{"compound": "beta-MgSO₄", "system": "Tb_Mg", "method": "HSE06", "remark": "4f levels left out", "transition level above valence band (+1/-1) [eV]": 5.24, "transition level below conduction band (+1/-1) [eV]": 2.60}
{"compound": "melt-quenched amorphous O-Al (40 at.% Al, balance O)", "system": "Ir_Al, site-averaged", "method": "r2SCAN", "remark": "the same calculation in HSE06 failed its lab check; a learned potential made the glass", "transition level above valence band (+2/+1) [eV]": 0.11, "transition level above valence band (+1/0) [eV]": 1.33, "transition level above valence band (0/-1) [eV]": 2.77, "transition level above valence band (-1/-2) [eV]": 3.33, "transition level above valence band (0/-2) [eV]": 3.05}
{"compound": "Ga₃Ru", "space_group": "P4₂/mnm, No. 136", "system": "V_Ru", "method": "r2SCAN with HSE06 band edges", "remark": "further charges may be stable", "transition level above valence band (0/-2) [eV]": 0.42, "transition level below conduction band (0/-2) [eV]": 0.38}
{"compound": "CaAs", "space_group": "P6̄2m, No. 189", "system": "Ge_As, 4h (1/3, 2/3, z) site with z = 0.22", "method": "HSE06", "remark": "further charges may be stable", "transition level above valence band (+1/0) [eV]": 0.08, "transition level below conduction band (+1/0) [eV]": 0.31}
{"compound": "C₁₀H₁₄N₈O₄S₂", "space_group": "P2₁/c, No. 14", "system": "V_N", "method": "DD-RSH-CAM", "remark": "further charges may be stable", "transition level above valence band (+1/0) [eV]": 2.76, "transition level below conduction band (+1/0) [eV]": 4.26, "transition level above valence band (0/-1) [eV]": 3.68, "transition level below conduction band (0/-1) [eV]": 3.33}
{"compound": "ZnGaInO₄", "space_group": "P2/m, No. 10", "system": "V_O, ordered alloy", "method": "r2SCAN", "transition level above valence band (+2/0) [eV]": 1.49}
{"compound": "SrSiN₂", "space_group": "P2₁/c, No. 14", "system": "Siᵢ", "method": "HSE06", "remark": "further charges may be stable", "transition level above valence band (+4/+2) [eV]": 0.64, "transition level below conduction band (+4/+2) [eV]": 3.44, "transition level above valence band (+2/+1) [eV]": 2.06, "transition level below conduction band (+2/+1) [eV]": 2.01, "transition level above valence band (+1/0) [eV]": 2.47, "transition level below conduction band (+1/0) [eV]": 1.60}
{"compound": "Zn2TiO4", "space_group": "P4322", "system": "interstitial Zn", "method": "HSE06", "remark": "further charges may be stable", "transition level above valence band (+2/+1) [eV]": 3.53, "transition level below conduction band (+2/+1) [eV]": 0.63}
{"compound": "BeMgS₂", "space_group": "I4̄2d, No. 122", "system": "Be_Mg", "method": "r2SCAN with HSE06 band edges", "transition level above valence band (+1/0) [eV]": 0.23, "transition level below conduction band (+1/0) [eV]": 3.95}
{"compound": "Ca2TiO4", "space_group": "Pnma", "system": "Cl on O's site, site 8d at 0.16 0.54 0.28", "method": "r2SCAN with HSE06 band edges", "transition level above valence band (+1/0) [eV]": 4.39, "transition level below conduction band (+1/0) [eV]": 1.44, "transition level above valence band (0/-1) [eV]": 5.37, "transition level below conduction band (0/-1) [eV]": 0.46}
{"compound": "AlN", "system": "B_Al–Hᵢ pair", "method": "PBE0", "transition level above valence band (+1/-1) [eV]": 4.32}
{"compound": "baddeleyite-type HfO₂", "system": "Lu_Hf–Mg_Hf pair", "method": "PBE0", "remark": "the host may rearrange around Lu_Hf–Mg_Hf(+1); the host may rearrange around Lu_Hf–Mg_Hf(0)", "transition level above valence band (+1/0) [eV]": 0.73}